DFT results

According to r2SCAN meta-GGA, VRh2Ir in Ama2 has a ħω_p of 4.85 eV, an rms band velocity at the Fermi level of 5.06 ×10⁵ m/s, a product of electrical resistivity ρ and carrier mean free path λ of 11.0 ×10⁻¹⁶ Ω m², a ħω_p,min of 4.80 eV, a maximum plasma frequency of 4.89 eV and a resistivity scaling figure of merit ρλ for the best axis of 10.0 ×10⁻¹⁶ Ω m².

At the r²SCAN+U+rVV10 level, KNiRuBr6 in P312 shows an E_hull of 45 meV atom⁻¹ and a crystal density of 4.25 g/cm3.

According to r2SCAN meta-GGA, Sc5MgIn6 in Immm has an elastic tensor component C44 of 52.1 GPa, an elastic tensor component C55 of 36.9 GPa and an elastic tensor component C66 of 50.9 GPa.

According to r²SCAN+U, Cs2NaCoF6 (100) in C2/m (top layer Cs, then F, from the bulk band edges) has a CBM depth below vacuum of 3.87 eV.